{"formula": "Tb5Zn4In", "sg": "P4/mmm", "case": "(110) facet", "xc": "DFT-r2SCAN", "remark": "on (110), N next to Tb, H to Tb and Zn", "E_a(NH3* dissociation, r2SCAN) [eV]": 0.94, "r²SCAN transition state energy for dissociative chemisorption of NH3 [eV]": -0.083, "adsorption energy ΔE_ads of NH3 dissociated into neighboring fragments, calculated with r2SCAN [eV]": -1.80}